Calculated properties

v2-sregTM gives SNF3 (Pnma) (at 6 GPa) a harmonic average of the effective mass of holes over crystal directions of 2.100 m_e.